Formula, Space group, Method, Result
Ba5 Mn1 N5, C2/m, r2SCAN, C11 79.6 GPa; C12 29.3 GPa; C13 16.2 GPa; C22 75.4 GPa; C23 23.8 GPa; C33 49.3 GPa
rock-salt LaP, Fm-3m, r2SCAN+rVV10, C11 177 GPa; C12 28.9 GPa; C44 36.6 GPa
NbNi2Pd, Pmmn, r2SCAN, C44 82.0 GPa; C55 37.5 GPa; C66 47.8 GPa
Ag1 Ca2 Co1 F8, Cmmm, r2SCAN+U, C11 144 GPa; C12 4.7 GPa; C13 62.5 GPa; C22 148 GPa; C23 35.7 GPa; C33 133 GPa
Lu2Te4O11, C2/c, r2SCAN, C11 168 GPa; C12 37.1 GPa; C13 47.9 GPa; C22 141 GPa; C23 46.2 GPa; C33 82.6 GPa
B2 Ge1 Rh5 Sc2, P4/mbm, r2SCAN, C11 357 GPa; C12 144 GPa; C13 149 GPa; C33 349 GPa; C44 95.9 GPa; C66 129 GPa
C1 Nb1 Se2 Ta1, P3m1, r2SCAN+rVV10, C11 265 GPa; C12 51.5 GPa; C13 19.0 GPa; C33 70.3 GPa; C44 19.3 GPa; C14 0.1 GPa
FeGeS, P21/c, r2SCAN, C46 -0.7 GPa
Au5 Mg1, C2/m, r2SCAN, C46 -8.6 GPa
Hf2TaN4, Fd-3m, r2SCAN, C11 383 GPa; C12 182 GPa; C44 115 GPa
tetragonal Al2S3, -, r2SCAN, C11 154 GPa; C12 22.6 GPa; C13 59.2 GPa; C33 116 GPa; C44 63.1 GPa; C66 24.4 GPa
Ca1 Sn6 Y1, P4/mmm, r2SCAN, C11 77.9 GPa; C12 46.0 GPa; C13 45.0 GPa; C33 74.5 GPa; C44 29.2 GPa; C66 32.3 GPa